| Compound | Space group | Method | Result |
|---|---|---|---|
| tetragonal MgPb₂Sc₂ | P4/mbm | PBEsol | unit-cell volume (Z = 2) 239.1 Å³ |
| tetragonal BiPS₂Y₂ | P4̄m2 | SG4 | unit-cell volume 127.8 Å³; number of formula units Z 1 |
| tetragonal HfMg₂O₆Zr | P4/mmm | r2SCAN | unit-cell volume 134.7 Å³; number of formula units Z 1 |
| tetragonal CoCu₂ | I4/mmm | PBEsol | unit-cell volume (6 atoms) 66.15 Å³; volume per atom 11.03 Å³ |